First-principles data

## NbTe3 [P2_1/m]
r²SCAN+rVV10 results
magnetic moment per formula unit: 0.00 μB

## RuIr3O8 [Immm]
r2SCAN results
magnetic moment per formula unit: 0.52 μB